{"compound": "LaIr4Sn3Sb9", "space_group": "R3, No. 146", "system": "temperature: 300, bands: hse06, carriers: electrons, doping: 19", "method": "strained cells' stresses (r²SCAN+rVV10)", "longitudinal modulus, as AMSET was given it [GPa]": 199}
{"compound": "TlYTe2", "space_group": "R-3m", "system": "temperature: 900, carriers: electrons, doping: 19", "method": "strained cells' stresses (r²SCAN+rVV10)", "longitudinal modulus, as AMSET was given it [GPa]": 65}
{"compound": "Co3RhSn3Ge3Te6", "space_group": "R-3, No. 148", "system": "temperature: 300, bands: hse06, carriers: electrons, doping: 19", "method": "strained cells' stresses (r²SCAN)", "longitudinal modulus, as AMSET was given it [GPa]": 160}
{"compound": "NaGaSb4", "space_group": "Pnma, No. 62", "system": "temperature: 600, bands: hse06, carriers: electrons, doping: 19", "method": "strained cells' stresses (r²SCAN+rVV10)", "longitudinal modulus, as AMSET was given it [GPa]": 49}